Task: estimate the r²SCAN result for La₂Rh₂Zn₁₅ in R-3m.
Answer: absorption cross section per unit volume of a small sphere in water from 400 to 700 nm 18 μm²/μm³ and absorption cross section per unit volume of a small sphere in water from 700 to 1350 nm 3.7 μm²/μm³